Task: estimate the r²SCAN+rVV10 result for Mg2InBi2 (P21/m).
Answer: Fermi-level density of states g(E_F) in the presence of SOC 0.38 per eV per atom